Simulation summary

Calculations on NiAs-type BeTe with r2SCAN meta-GGA yield a calculated electronic band gap of 0.00 eV. In the lab, BeTe (F-43m) shows a band gap of 2.8 eV.